{"compound": "HgCdSeS", "space_group": "R3m", "method": "r²SCAN + SOC", "remark": "The undoped crystal's own electrons and holes change the coefficient by 10 μV/K or more up to 10¹⁸ per cm³ at 300 K, up to 10¹⁹ at 600 K and up to 10²⁰ at 900 K, and the second set's often at heavier doping and lower temperature too. Those values, of which some even have their sign reversed, hang on the gap, and on giving electrons and holes the same relaxation time. r2SCAN usually makes a gap too narrow. HSE06 gives these bands a gap of 0.58 eV", "undoped Seebeck coefficient (a, 300 K) [μV/K]": -180, "undoped Seebeck coefficient (a, 600 K) [μV/K]": -106, "undoped Seebeck coefficient (a, 900 K) [μV/K]": -81, "undoped Seebeck coefficient (c, 300 K) [μV/K]": -251, "undoped Seebeck coefficient (c, 600 K) [μV/K]": -172, "undoped Seebeck coefficient (c, 900 K) [μV/K]": -151}
{"compound": "SrPdPtAl₂", "space_group": "P4/nmm, #129", "method": "r²SCAN", "interband ε2 (0.5 eV)": 93, "interband ε2 (0.75 eV)": 53, "interband ε2 (1 eV)": 33, "interband ε2 (1.25 eV)": 28, "interband ε2 (1.5 eV)": 17, "interband ε2 (2 eV)": 11}
{"compound": "FeNiPt", "space_group": "Amm2, #38", "method": "r²SCAN", "log moment slope with log volume": 0.46, "hydrostatic bulk modulus [GPa]": 212}
{"compound": "K₃CaMg₂F₉", "space_group": "P3̄m1, #164", "method": "HSE", "calculated band gap [eV]": 9.2}